Computed values

CaCo₂Ga₃ (space group #63); r2SCAN; conventional cell volume (24 atoms): 393.1 Å³; volume per atom: 16.38 Å³
ZrSi5C6 (space group P3m1); PBEsol; conventional cell volume (12 atoms): 134.6 Å³
CaMgGa₂Al (space group #119); optB88-vdW; conventional cell volume: 213.6 Å³; number of formula units Z: 2
Mg₂In₂S₅ (space group #164); optB86b-vdW; conventional cell volume (9 atoms): 201.8 Å³; volume per atom: 22.42 Å³
SrPt₂Ag₃ (space group #191); PBEsol; conventional cell volume: 117.6 Å³; number of atoms in the cell: 6; volume per atom: 19.60 Å³
TaVS₅ (space group #25); PBE (remark: doubtful); conventional cell volume (14 atoms): 300.0 Å³
Y₂FeNiGe₄ (space group #38); HSE06; conventional cell volume (16 atoms): 281.1 Å³
Nb₅Sn₃C (space group #193); SevenNet-0 (machine-learned potential); conventional cell volume (Z = 2): 324.4 Å³
BaSrCa₂O₄ (space group #123); rigid-ion Morse (force field); conventional cell volume: 131.3 Å³; number of formula units Z: 1; volume per atom: 16.41 Å³
VAu (space group P4/mmm); PBEsol; conventional cell volume (Z = 1): 29.68 Å³; volume per atom: 14.84 Å³
HgCu₇S₆Te₂ (space group #156); PBEsol; conventional cell volume (16 atoms): 309.2 Å³; volume per atom: 19.32 Å³
RbCuSbCl₅ (space group #15); r²SCAN+rVV10; conventional cell volume: 913.9 Å³; number of atoms in the cell: 32; volume per atom: 28.56 Å³